DFT results

At the DFT-LDA level, rock-salt zirconium(III) nitride (remark: without LO-TO splitting) shows a highest zone-center phonon of 512 cm⁻¹.
At the GGA-PBEsol level, CuTaW2 in P4mm (remark: without LO-TO splitting) shows a highest zone-center phonon of 206 cm⁻¹.
According to r2SCAN meta-GGA, AgVTeO$_5$ in P2$_1$/c (remark: without LO-TO splitting) has a highest zone-center phonon of 925 cm⁻¹.
According to PET-OMAD-S (machine-learned potential), Pb3STe2 in P-3m1 (remark: without LO-TO splitting) has a highest zone-center phonon of 163 cm⁻¹.
According to GGA-PBEsol, ordered Mg$_{0.5}$Zn$_{0.5}$Te in P3m1 (remark: without LO-TO splitting) has a highest zone-center phonon of 262 cm⁻¹.
At the PET-OMAD-S (machine-learned potential) level, Heusler ScAu$_2$In (remark: without LO-TO splitting) shows a highest zone-center phonon of 180 cm⁻¹.
At the r2SCAN meta-GGA level, TiTaAl$_2$ in P4/mmm (remark: without LO-TO splitting) shows a highest zone-center phonon of 315 cm⁻¹.
According to r2SCAN meta-GGA, Ba$_2$Nb$_3$VO$_{12}$ in P1 (remark: without LO-TO splitting) has a highest zone-center phonon of 869 cm⁻¹.